Computed values

r2SCAN predicts that In3Al5P6As2 (space group R3m) has a lowest q = 0 optical phonon frequency ν_opt (minus sign if imaginary) of 32.50 cm^-1 and a κL perpendicular to c at room temperature of 30.95 W/m·K. Tersoff (force field) gives 15R-SiC ([11-20] axis strained uniaxially by +1.6%) a lowest q = 0 optical phonon frequency ν_opt (minus sign if imaginary) of 175.4 cm^-1. SevenNet-0 (machine-learned potential) predicts that Mn2PtGe (space group P4/mmm) has a lowest q = 0 optical phonon frequency ν_opt (minus sign if imaginary) of -72.38 cm^-1. r2SCAN predicts that NaZr2BiTe2 (space group R-3m) (3 GPa) has a lowest q = 0 optical phonon frequency ν_opt (minus sign if imaginary) of 77.80 cm^-1. PBEsol predicts that FrLuTe2 (space group P63/mmc) has a lowest q = 0 optical phonon frequency ν_opt (minus sign if imaginary) of 25.68 cm^-1, a mean electronic dielectric constant ε∞ of 7.316, a long-wavelength index of refraction (isotropic average) of 2.705 and a birefringence Δn (ne − no) of -0.203. PBEsol predicts that ScTaN2O (space group Pmc2_1) (in the YTaN2O lattice) has a lowest q = 0 optical phonon frequency ν_opt (minus sign if imaginary) of 15.35 cm^-1, a mean electronic dielectric constant ε∞ of 8.971 and a long-wavelength index of refraction (isotropic average) of 2.995. LDA gives GeSbSe3 (space group R3m) a lowest q = 0 optical phonon frequency ν_opt (minus sign if imaginary) of 58.04 cm^-1. HSE06 predicts that Sc3Cu2Zn (space group P4/mmm) (+1% uniaxial strain along [110]) has a lowest q = 0 optical phonon frequency ν_opt (minus sign if imaginary) of 102.0 cm^-1. PET-OMAD-S (machine-learned potential) gives Ti3Ru (space group Pm-3n) a lowest q = 0 optical phonon frequency ν_opt (minus sign if imaginary) of 139.5 cm^-1. r2SCAN predicts that AgHgPSe4 (space group Pc) has a lowest q = 0 optical phonon frequency ν_opt (minus sign if imaginary) of 29.06 cm^-1, a mean electronic dielectric constant ε∞ of 8.380 and a long-wavelength index of refraction (isotropic average) of 2.895. PBEsol gives Hf3Ru2Ir (space group P4/mmm) a lowest q = 0 optical phonon frequency ν_opt (minus sign if imaginary) of 71.17 cm^-1. MACE-MPA-0 (machine-learned potential) predicts that MgCd2Hg2Te5 (space group Imm2) has a lowest q = 0 optical phonon frequency ν_opt (minus sign if imaginary) of 23.44 cm^-1. HSE06 gives Cu2ZnSiO4 (space group C2/m) a lowest q = 0 optical phonon frequency ν_opt (minus sign if imaginary) of 113.3 cm^-1. PBEsol predicts that KNaCdSn (space group F-43m) has a lowest q = 0 optical phonon frequency ν_opt (minus sign if imaginary) of 85.25 cm^-1. MACE-MPA-0 (machine-learned potential) predicts that delafossite CuInO2 (space group R-3m) (+1.5% uniaxial strain along [11-20]) has a lowest q = 0 optical phonon frequency ν_opt (minus sign if imaginary) of 112.5 cm^-1. LDA predicts that Ca3Hg2Ga (space group P4/mmm) has a lowest q = 0 optical phonon frequency ν_opt (minus sign if imaginary) of 50.33 cm^-1.